Ta₆NiRu₅ (No. 71); r2SCAN; ρλ figure of merit along the worst transport axis: 12.7 ×10⁻¹⁶ Ω m²
gallium orthovanadate (GaVO₄) (No. 12), Sm-on-Ga substitution, in the growth that favours it most; r2SCAN with HSE06 band edges (remark: further charges may be stable); defect formation energy of the 0 charge state for E_F at the valence band edge: 3.13 eV
Fm-3m NaCl(110) on P-43m Cu3NbSe4(110), fit 2; r2SCAN+rVV10; W_sep: 0.603 J/m2; minimum interfacial distance: 2.21 Å; interface dipole Δ: -0.479 eV
SrAl2Cl8 (P2/c); r2SCAN+rVV10 shifted to the HSE06 gap; refractive index at 589 nm in a direction 6° from the a axis: 1.67; refractive index at 589 nm approximately along c*: 1.68; index of refraction along b at a wavelength of 589 nm: 1.69
BiCuS₃ (No. 62); r2SCAN; formation energy: -0.22 eV/atom
Rb2TaBr4F2 (C2/m); r2SCAN+rVV10; Néel transition temperature: 14 K; mean-field transition temperature T_MF: 25 K; Curie–Weiss θ: -25 K; total magnon bandwidth W_mag: 13 meV; largest spin-wave velocity: 11 km/s; magnon velocity (minimum): 0.96 km/s
BiCoRuO6 (P312); r2SCAN+U; Bi c-axis RMS displacement at 298 K: 0.072 Å; square root of the mean-square displacement (MSD) of Bi along an axis normal to c at 298 K: 0.074 Å; Co c-axis RMS displacement at 298 K: 0.068 Å; square root of the mean-square displacement (MSD) of Co along an axis normal to c at 298 K: 0.055 Å; Ru c-axis RMS displacement at 298 K: 0.066 Å; square root of the mean-square displacement (MSD) of Ru along an axis normal to c at 298 K: 0.054 Å
RbLiSe (P4/nmm), at 300 K; r2SCAN+rVV10; lattice contribution to the thermal conductivity: 2.3 W/m·K; isotopically pure lattice thermal conductivity: 2.4 W/m·K; κ_L at 100 nm grain size: 1.8 W/m·K; lattice thermal diffusivity (D_lat): 1.6 mm²/s; volumetric heat capacity at constant volume: 1.49 MJ/(m³ K); heat-capacity-weighted anharmonic linewidth-to-frequency ratio in percent: 2.6
HoCoC (No. 131), at 5 GPa; PBEsol; magnetization M: 1.42 μ_B/atom
Y₃Mg₂Pt₃ (No. 193); r2SCAN; nearest-neighbour Y–Pt distance: 2.83 Å; distance between nearest magnesium atoms: 2.88 Å
La₅AuS₈ (No. 82); r2SCAN; conduction-band effective mass: 0.79 m_e
C₁₁H₁₈CdO₁₀ (No. 2), (101) surface, terminated by H (out of H₃O) over H₂O (out of H₃O) and O; r2SCAN+rVV10; calculated surface bandgap E_g: 4.07 eV